At the r²SCAN+rVV10 with HSE06 band edges level, MgF2 (110) covered by SnS2 (0001), coincidence cell 2 shows a valence offset (film less substrate) of 4.06 eV and a conduction offset (film less substrate) of -3.29 eV.
According to r²SCAN+rVV10 with HSE06 band edges, I41/amd HfSiO4(101) on P21/m HfSe3(001) has a valence offset (film less substrate) of -1.23 eV and a conduction offset (film less substrate) of 5.23 eV.
According to r²SCAN+rVV10 with HSE06 band edges, monoclinic Al2O3 (100) covered by InGaAs2 (112) [zincblende (110)], coincidence cell 2 has a valence offset (film less substrate) of 2.50 eV and a conduction offset (film less substrate) of -3.58 eV.
According to r²SCAN+rVV10 with HSE06 band edges, CaO (100) covered by InN (10-10) has a valence offset (film less substrate) of 1.21 eV and a conduction offset (film less substrate) of -3.42 eV.
At the r²SCAN+rVV10 with HSE06 band edges level, I-42d CuAlSe2(103) on P-3m1 SrMg2As2(10-11) shows a valence offset (film less substrate) of -1.41 eV and a conduction offset (film less substrate) of -0.961 eV.
According to r²SCAN+rVV10 with HSE06 band edges, 4H SiC (10-10) covered by ZnGeN2 (100), coincidence cell 2 has a valence offset (film less substrate) of -0.331 eV and a conduction offset (film less substrate) of -0.208 eV.
According to r²SCAN+rVV10 with HSE06 band edges, hexagonal BN (0001) covered by RuP2 (010) has a valence offset (film less substrate) of 0.733 eV and a conduction offset (film less substrate) of -3.74 eV.
According to r²SCAN+rVV10 with HSE06 band edges, Rb3AuO (110) covered by PbTe (110), coincidence cell 2 has a valence offset (film less substrate) of 0.106 eV and a conduction offset (film less substrate) of -0.481 eV.
At the r²SCAN+rVV10 with HSE06 band edges level, Pnma GeSe(100) on F-43m GaN(110) shows a valence offset (film less substrate) of 1.32 eV and a conduction offset (film less substrate) of -0.347 eV.
At the r²SCAN+rVV10 with HSE06 band edges level, 6H SiC (0001)A covered by ZnGa2O4 (111), coincidence cell 2 shows a valence offset (film less substrate) of -3.57 eV and a conduction offset (film less substrate) of -2.06 eV.
According to r²SCAN+rVV10 with HSE06 band edges, Sc2S3 (001) covered by InTaO4 (110) has a valence offset (film less substrate) of -2.18 eV and a conduction offset (film less substrate) of 1.25 eV.
At the HSE level, AlSb (110) covered by CuAlTe2 (110) shows a valence offset (film less substrate) of -0.28 eV.
At the r²SCAN+rVV10 with HSE06 band edges level, CuGaTe2 (110) covered by CuInTe2 (110) shows a valence offset (film less substrate) of -0.03 eV.
According to r²SCAN+rVV10 with HSE06 band edges, Cu2CdGeSe4 (001) covered by AlAs (100) has a valence offset (film less substrate) of 0.63 eV and a conduction offset (film less substrate) of 1.78 eV.
According to r²SCAN+rVV10 with HSE06 band edges, F-43m ZnS(110) on P-4m2 Ga2AsP(100) [zincblende (110)] has a valence offset (film less substrate) of -1.37 eV and a conduction offset (film less substrate) of 0.270 eV.
At the r²SCAN+rVV10 with HSE06 band edges level, AgCu2PS4 (010) covered by GeSb2Te4 (0001) shows a valence offset (film less substrate) of 1.33 eV and a conduction offset (film less substrate) of -0.941 eV.
At the r²SCAN+rVV10 with HSE06 band edges level, cubic CdS (100) covered by MgGeP2 (001) (remark: not checked against measurements) shows a valence offset (film less substrate) of 0.43 eV and a conduction offset (film less substrate) of 0.41 eV.
According to r²SCAN+rVV10 with HSE06 band edges, ScAlN2 (010) [wurtzite (10-10)] covered by AlAs (110), coincidence cell 2 has a valence offset (film less substrate) of 1.57 eV and a conduction offset (film less substrate) of -0.662 eV.
According to r²SCAN+rVV10 with dielectric-dependent hybrid r²SCAN band edges, Ga2AsP (100) [zincblende (110)] covered by AlGaAs2 (100) [zincblende (110)] (remark: not checked against measurements) has a valence offset (film less substrate) of -0.06 eV and a conduction offset (film less substrate) of -0.05 eV.
At the r²SCAN+rVV10 with HSE06 band edges level, GdNbO4 (110) covered by monoclinic BiVO4 (110), coincidence cell 2 (remark: 4f levels left out) shows a valence offset (film less substrate) of 0.972 eV and a conduction offset (film less substrate) of -1.08 eV.
According to r²SCAN+rVV10 with HSE06 band edges, rhombohedral MoS2 (0001) covered by hexagonal CdSe (10-10) has a valence offset (film less substrate) of -0.41 eV and a conduction offset (film less substrate) of -0.37 eV.
According to r²SCAN+rVV10 with HSE06 band edges, Fm-3m Ar(111) on P-3m1 SrMg2N2(0001) has a valence offset (film less substrate) of -7.71 eV and a conduction offset (film less substrate) of -0.243 eV.
According to r²SCAN+rVV10 with HSE06 band edges, perovskite CaSnO3 (100) covered by InGaSb2 (100) [zincblende (110)] has a valence offset (film less substrate) of 2.80 eV and a conduction offset (film less substrate) of -1.29 eV.
According to r²SCAN+rVV10 with HSE06 band edges, Si (111) covered by RbNdSe2 (10-11), coincidence cell 3 (remark: 4f levels left out) has a valence offset (film less substrate) of -1.63 eV and a conduction offset (film less substrate) of -0.235 eV.
According to r²SCAN+rVV10 with HSE06 band edges, I-42d AgGaS2(101) on I-42d CuGaSe2(101) (remark: not checked against measurements) has a valence offset (film less substrate) of -0.83 eV and a conduction offset (film less substrate) of 0.08 eV.
According to r²SCAN+rVV10 with HSE06 band edges, F-43m Li2AgSb(110) on P63/mmc BN(0001) has a valence offset (film less substrate) of 4.07 eV and a conduction offset (film less substrate) of -0.785 eV.
At the r²SCAN+rVV10 with HSE06 band edges level, 4H SiC(11-20) on Pbca HfO2(010) shows a valence offset (film less substrate) of 2.94 eV and a conduction offset (film less substrate) of 0.0750 eV.
At the r²SCAN+rVV10 with HSE06 band edges level, InGa3N4 (010) [wurtzite (11-20)] covered by Cu2ZnGeSe4 (001) shows a valence offset (film less substrate) of 0.54 eV and a conduction offset (film less substrate) of -0.85 eV.
According to r²SCAN+rVV10 with HSE06 band edges, P42/mnm MgF2(110) on Pnma YCuS2(100) has a valence offset (film less substrate) of -5.40 eV and a conduction offset (film less substrate) of 1.58 eV.
At the r²SCAN+rVV10 with HSE06 band edges level, Pbam PbZrO3(001) on F-43m InP(100) shows a valence offset (film less substrate) of -1.07 eV and a conduction offset (film less substrate) of 1.08 eV.
At the r²SCAN+rVV10 with HSE06 band edges level, F-43m AlSb(111)B on F-43m InP(111)A, fit 3 (remark: not checked against measurements) shows a valence offset (film less substrate) of 0.75 eV and a conduction offset (film less substrate) of 0.92 eV.
According to r²SCAN+rVV10 with HSE06 band edges, Pb2ZrTiO6 (110) [perovskite (100)] covered by CsCl (100) has a valence offset (film less substrate) of -2.57 eV.